compound; symmetry; case; method; result
InSc2Y3N6; P-3m1, No. 164; neutral scandium antisite on the yttrium site (site 1 of 2), 36-atom cell; DFT-r2SCAN; "calculated widest gap near the Fermi level 0.861 eV; calculated gap between filled and empty levels 0.861 eV"
ZnCuAgSiSe4; I-4, No. 82; -; DFT-r2SCAN; energy of formation -0.45 eV/atom
CoCs2Se2; Ibam, No. 72; -; DFT-r2SCAN; mean spins with what they induce (Co) 2.81 μB
Cu2YLaSi2 (0001); P-3m1, No. 164; outermost layer La, subsurface CuSi; DFT-r2SCAN; work function 3.28 eV